DFT results

compound, space group, method, result
Sr2IrIn6, P-3m1, r2SCAN meta-GGA, avg. Bader charge (Sr) 1.32 e; avg. Bader charge (Ir) -1.33 e; avg. Bader charge (In) -0.22 e
hexagonal As2CoTa6, P-62m, r2SCAN meta-GGA, avg. Bader charge (Ta) 0.75 e; avg. Bader charge (Co) -1.45 e; avg. Bader charge (As) -1.53 e